First-principles data

r²SCAN gives tetragonal RuPdZn$_{2}$ (P4/mmm) a density of states within about 0.2 eV of the Fermi level of 0.849 states/eV per atom, a mean Fermi velocity of 3.520 10⁵ m/s, a Drude plasma energy (mean over directions) of 5.289 eV, a Drude plasma energy (in the basal plane) of 5.546 eV, a Drude plasma energy (along c) of 4.734 eV and a resistivity times mean free path, ρλ (mean over directions) of 7.844 10⁻¹⁶ Ω m².
r²SCAN gives cubic HfPdZn$_{2}$ (F$\bar{4}$3m) a density of states within about 0.2 eV of the Fermi level of 0.376 states/eV per atom and a mean Fermi velocity of 5.192 10⁵ m/s.
r²SCAN predicts that the (100) surface of V5Sn (Cmmm) (8.7 Å film) has a density of states within about 0.2 eV of the Fermi level of 1.044 states/eV per atom.
HSE predicts that the orthorhombic Ti$_{2}$TaSi$_{6}$(001) surface (C222) (6.5 Å thick layer) has a density of states within about 0.2 eV of the Fermi level of 0.667 states/eV per atom.
r²SCAN gives tetragonal Cd$_{4}$SnSe$_{5}$ (I4/mmm) (+2% strain applied along the [110] axis) a density of states within about 0.2 eV of the Fermi level of 0.130 states/eV per atom, an energy relative to the unstrained cell of 2.451 meV/atom and a uniaxial stress, positive in tension of 1.702 GPa.
HSE gives Ta2Pb (I4/mmm) (-3.6% biaxial strain in the (110) plane, other dimensions held) a density of states within about 0.2 eV of the Fermi level of 0.263 states/eV per atom, a mean Fermi velocity of 6.424 10⁵ m/s, an energy relative to the unstrained cell of 71.69 meV/atom and a mean in-plane stress, positive in tension of -18.20 GPa.
r²SCAN predicts that W3Mo2Ru3 (Pm) (at 10 GPa) has a density of states within about 0.2 eV of the Fermi level of 0.918 states/eV per atom.
r²SCAN predicts that SnZn4Te5 (R-3m) has a density of states within about 0.2 eV of the Fermi level of 0.139 states/eV per atom.
GGA-PBEsol predicts that the tetragonal Nb$_{3}$Ge$_{2}$(100) surface (P4/mbm) (13.6 Å thick layer) has a density of states within about 0.2 eV of the Fermi level of 0.635 states/eV per atom.
LDA gives body-centered cubic V (starting from the R$\bar{3}$m structure) a density of states within about 0.2 eV of the Fermi level of 1.694 states/eV per atom, a mean Fermi velocity of 4.219 10⁵ m/s, a shear modulus (Hill average) of 25.40 GPa, a Young's modulus (Hill average) of 73.24 GPa, an elastic constant C11 of 311.4 GPa and an elastic constant C12 of 157.7 GPa. In experiments on it, the shear modulus is 46.7 GPa (A2), the Young's modulus is 131 GPa (bcc, average), the C11 is 229 GPa (single crystal, 300 K) and the C12 is 119 GPa (cubic, single crystal, 293 K).
vdW-DF3-opt1 gives hexagonal Zr$_{4}$GaN$_{2}$S (P$\bar{6}$m2) a density of states within about 0.2 eV of the Fermi level of 0.394 states/eV per atom.
rev-vdW-DF2 gives monoclinic Hf$_{2}$TiTe$_{6}$ (C2/m) a density of states within about 0.2 eV of the Fermi level of 0.358 states/eV per atom.
GGA-PBEsol predicts that Ag2In (Cmcm) (+0.75% biaxial strain in the (001) plane) has a density of states within about 0.2 eV of the Fermi level of 0.268 states/eV per atom, an energy relative to the unstrained cell of 0.856 meV/atom and a mean in-plane stress, positive in tension of 0.962 GPa.
r²SCAN+rVV10 predicts that orthorhombic Ta$_{2}$Nb$_{3}$Au (Cmmm) has a density of states within about 0.2 eV of the Fermi level of 0.913 states/eV per atom.
HISS predicts that Zr3NbN4 (R-3m) has a density of states within about 0.2 eV of the Fermi level of 0.283 states/eV per atom.
HSE gives tetragonal HfZrAg$_{2}$ (P4mm) a density of states within about 0.2 eV of the Fermi level of 0.461 states/eV per atom and a mean Fermi velocity of 5.124 10⁵ m/s.